Compound & Space group & Case & Functional & Remark & Result \\
\hline
ZnAs2O4 & P21/c & - & r2SCAN+rVV10 & - & calculated Eg (direct) 4.10 eV \\
monoclinic Ag2SiS3(001)/orthorhombic AlTaO4(010) junction & - & - & r2SCAN+rVV10 & - & work of separation (WoS) 0.63 J/m²; shortest interatomic distance across the interface 2.30 Å; interface dipole Δ -0.36 eV \\
CaTiPd2 & P4/mmm, #123 & - & r²SCAN & - & reflectance at 450 nm 38 %; reflectance at 550 nm 53 %; reflectance at 633 nm 60 %; reflectance at 650 nm 60 % \\
N & C2/c & -2% uniaxial strain along [001] & rev-vdW-DF2 & - & distance from N to its farthest first-shell neighbor 1.108 Å; ⟨ε⊥⟩ 0.808 % \\
Nb3V8Sn & P3m1, #156 & - & r²SCAN & - & bare intraband plasma frequency ħω_p 2.49 eV; smallest eigenvalue of the unscreened plasma frequency tensor 1.50 eV; lowest volume plasmon energy Ep 10.95 eV; −Re(ε)/Im(ε) at a wavelength of 633 nm 0.02; solar absorptance at zero transmittance 37 %; luminous transmittance of a 10 nm thick film 15 % \\
Tl2MnIn2Cl6 & C2/m, #12 & - & r2SCAN+U+rVV10 & - & energy above the convex hull 68 meV per atom; crystal density 4.51 g/cm^3; ΔEf with SOC -1.135 eV per atom \\
TaNbCrFe & F-43m, #216 & - & r²SCAN & - & magnetic moment 0.00 μB per atom \\
ordered Cd0.25Zn0.75O & Pmn21, #31 & holes & HSE06+SOC & - & peak thermoelectric power factor per relaxation time at 300 K 12 ×10¹⁰ W/(m K² s); peak thermoelectric power factor per relaxation time at 600 K 37 ×10¹⁰ W/(m K² s); peak thermoelectric power factor per relaxation time at 900 K 57 ×10¹⁰ W/(m K² s) \\
NiCu5Ge2 & Pbam & - & r²SCAN & - & average Ni Bader charge -0.10 e; average Cu Bader charge 0.04 e; average Ge Bader charge -0.06 e \\
W(100) (Im-3m)/cubic YSb(100) junction & - & - & r2SCAN+rVV10 & - & work of separation (WoS) 3.68 J/m²; shortest interatomic distance across the interface 2.88 Å; Φ(W) − Φ(YSb) 0.448 eV \\
Y4InTe3 & Cmmm, #65 & - & r2SCAN+rVV10 & - & imaginary part of the interband dielectric function at 0.5 eV 14; imaginary part of the interband dielectric function at 0.75 eV 16; imaginary part of the interband dielectric function at 1 eV 17; imaginary part of the interband dielectric function at 1.25 eV 14; imaginary part of the interband dielectric function at 1.5 eV 11; imaginary part of the interband dielectric function at 2 eV 9.0 \\
LiCeF5 & I41/a & - & r²SCAN & - & Ce 5d orbital occupancy per atom 1.1; centre of gravity of the occupied Ce 5d states with respect to the top of the valence band -2.34 eV; Ce 4f orbital occupancy per atom 0.7; centre of gravity of the occupied Ce 4f states with respect to the top of the valence band -1.21 eV; F 2p orbital occupancy per atom 5.5; centre of gravity of the occupied F 2p states with respect to the top of the valence band -1.19 eV \\
CdCN2 & I-42d, #122 & - & r²SCAN & - & magnetic moment 0.00 μB per atom \\
BaS3(101) surface & P-421m, #113 & terminated by S over Ba & r2SCAN+rVV10 & - & scalar surface stress ½ Tr f (positive if tensile) 0.5 N/m \\
PbSn3Te4 & Pm-3m, #221 & - & GW (G0W0@HSE06) & - & VBM quasiparticle weight Z 0.77; Z_CBM 0.77 \\
VTeS2 & P2/m & - & r2SCAN+rVV10 & - & ωp 3.95 eV; root-mean-square Fermi velocity 5.97 ×10⁵ m/s; product of electrical resistivity ρ and carrier mean free path λ 25.4 ×10⁻¹⁶ Ω m²; ωp,min 0.84 eV; plasma frequency along the direction where it is highest 6.01 eV; product of bulk resistivity and mean free path (ρ0λ) along the optimal axis 14.3 ×10⁻¹⁶ Ω m² \\
YNiAl & P-62m, #189 & - & r²SCAN & - & phonon energy at which the cumulative resistivity at 77 K reaches 50% of its total 13 meV \\
GaMo4Se8(311) surface & F-43m, #216 & terminated by Mo (out of GaMo) over 2 Se and Mo, from the bulk band edges & r²SCAN & - & surface ionisation energy 4.19 eV \\
spinel MnRh2O4 & - & at 300 K & r2SCAN+U & - & median phonon MFP for thermal transport 150 nm; median group velocity vg of the heat carriers 3.1 km/s; median relaxation time of heat-carrying phonons 37 ps \\
HfNiSi3 & Cmmm & - & r²SCAN & - & mean atomic volume 14.7 Å^3/atom \\
CaNi2(P2O7)2 & P1, #1 & - & r2SCAN+U & - & largest spin magnetic moment in an atom-centered sphere 1.80 μ_B \\
Zn4SSe3 & Amm2 & -1.5% uniaxial strain along [010], other dimensions held & AM05 & - & calculated direct band gap 1.594 eV \\
SrGa2Ge2O8 & P21/c, #14 & Ge vacancy defect, site 4e at 0.44 0.7 0.06, in the growth that favours it most & r2SCAN with HSE06 band edges & further charges may be stable & ΔHf (EF = E_VBM + Eg/2) 5.88 eV \\
Sr3AgCu2O6 & Cmcm, #63 & - & r2SCAN+U & - & crystal density 5.55 g/cm^3; formation energy with respect to competing phases 41 meV per atom \\